Simulation summary

orthorhombic Ga3Co13(100) surface (Amm2, No. 38), terminated by Co3Ga over 4 Co by r²SCAN → E_vac − EF 4.4 eV
Hf2Zr5B4N4 (R-3m), (10-17) surface by GGA-PBEsol → E_vac − EF 3.5 eV